DFT results

F2 N2 Zn1 [No. 164]
functional: r2SCAN+rVV10
hole eff. mass (ab plane): 4.2 m0

C20H26N4O6S2 [P-1]
functional: r2SCAN+rVV10
effective mass of holes in a direction inclined at 6° to [110]: 4.8 m0
effective mass of holes in a direction inclined at 11° to [11̄0]: 10 m0